Calculated properties

1. Heusler SnCuNi$_{2}$: PBEsol+DMFT electronic specific-heat coefficient γ 5.768 mJ/(mol K²)